* Y5Sn [Cmmm]: r2SCAN net magnetic moment μ 0.00 μB per atom
* ThCo2Ni3 [Cmmm]: r2SCAN net magnetic moment μ 0.57 μB per atom
* FeCo2B3 [Cmcm]: r2SCAN (remark: the magnetic order is undecided) net magnetic moment μ 0.00 μB per atom
* CsGaO2 [I-42d]: r2SCAN+rVV10 net magnetic moment μ 0.00 μB per atom
* CsRhF6 [R-3]: r2SCAN net magnetic moment μ 0.00 μB per atom
* Sc2MgMnC [P4/mmm]: r2SCAN net magnetic moment μ 0.00 μB per atom
* FeGe53 [F-43m]: r2SCAN net magnetic moment μ 0.00 μB per atom
* InV6Se8 [P-1]: r2SCAN net magnetic moment μ 0.00 μB per atom
* InGaV2O6 [R3]: r2SCAN+U net magnetic moment μ 0.00 μB per atom
* Ca8PbCu7F32 [P2]: r2SCAN+U (remark: the magnetic order is undecided) net magnetic moment μ 0.10 μB per atom
* Rb2MnI6 [Fm-3m]: r2SCAN+U+rVV10 net magnetic moment μ 0.34 μB per atom
* TlPu2I6 [P-31m]: r2SCAN+U net magnetic moment μ 1.22 μB per atom
* NaAu3O4 [Pm-3n]: r2SCAN net magnetic moment μ 0.00 μB per atom
* Na6TiCl8 [R-3m]: r2SCAN+U net magnetic moment μ 0.13 μB per atom
* TaCl3 [C2/m]: rev-vdW-DF2 net magnetic moment μ 0.00 μB per atom
* Li3Pd2H4 [I4/mmm]: r2SCAN net magnetic moment μ 0.00 μB per atom
* Cr2RhB2 [Immm]: r2SCAN net magnetic moment μ 0.00 μB per atom
* Nb5CrMn4 [P4/mmm]: HSE12 net magnetic moment μ 0.11 μB per atom
* K2Sc2NpS6 [C2/m]: r2SCAN+rVV10 net magnetic moment μ 0.00 μB per atom
* SrRhAsF [P4/nmm]: r2SCAN net magnetic moment μ 0.09 μB per atom
* Fe2Pd8Ga [C2/m]: PBEsol net magnetic moment μ 0.72 μB per atom
* NaCuCrCl6 [C2]: r2SCAN+U net magnetic moment μ 0.00 μB per atom
* Ba2CeTcO6 [Fm-3m]: r2SCAN net magnetic moment μ 0.00 μB per atom
* Nb2MnCu9 [P4/mmm]: HSE06 (remark: not the ground state) net magnetic moment μ 0.84 μB per atom
* CrF3 [R-3c]: r2SCAN+U net magnetic moment μ 0.00 μB per atom
* Cs2NaCu5Se6 [P-4m2]: r2SCAN net magnetic moment μ 0.00 μB per atom
* CeZrPd2Sb2 [C2/m], under uniaxial strain of -3% in the [11-20] direction: HSE06 net magnetic moment μ 0.00 μB per atom
* Zr3Cr2Ga6 [Pmmn]: r2SCAN net magnetic moment μ 0.00 μB per atom
* MnFe2SnN [P4/mmm]: r2SCAN net magnetic moment μ 0.34 μB per atom
* Ti3AuN [Pm-3m], (001) biaxial strain, ε = +1%: LDA net magnetic moment μ 0.00 μB per atom
* CsPb2I5 [I4/mcm]: r2SCAN+rVV10 net magnetic moment μ 0.00 μB per atom
* Zr12AlSn3 [P4/mmm]: r2SCAN net magnetic moment μ 0.00 μB per atom